compound & symmetry & system & theory & remark & result \\
\hline
CuNi2SbO6 & P1 & - & r²SCAN+U & - & absolute value of the nuclear quadrupole coupling constant of antimony 41.8 MHz; highest Sb NQR frequency 11.5 MHz \\
PbCd2ZnSe4 & Pm & (001)-plane biaxial strain: +2.4% & hybrid DFT (HSE06) & - & longest Zn bond length in the first coordination shell 2.605 Å; relative change in the (001) interplanar spacing -1.665 % \\
Hf2Ni2Sn & P42/mnm & - & DFT (r2SCAN) & metallic, and in good metals electrons carry most of the heat & B/G 1.98; P-wave velocity VP 4.67 km/s; shear-wave speed cs 2.56 km/s; average elastic wave velocity vm 2.86 km/s; θ_Debye 333 K; minimum lattice thermal conductivity 0.84 W/(m·K) \\
RbBaPaS4 & I4mm & - & r²SCAN+rVV10 & - & Vzz at the Rb nucleus -1.47 ×10²¹ V/m²; η of the EFG at Rb 0.00; absolute value of the nuclear quadrupole coupling constant of rubidium 4.75 MHz; highest Rb NQR frequency 2.38 MHz; Vzz at the Ba nucleus -6.10 ×10²¹ V/m²; η of the EFG at Ba 0.00 \\